DFT results

At the r2SCAN+rVV10, harmonic, at constant volume level, CrLa₂N₃ in #71 shows a r2SCAN harmonic phonon heat capacity at 298 K of 127.2 J/(mol K). According to r2SCAN+rVV10, harmonic, at constant volume, CdAg₂GeTe₃Se in #8 has a r2SCAN harmonic phonon heat capacity at 298 K of 193.6 J/(mol K).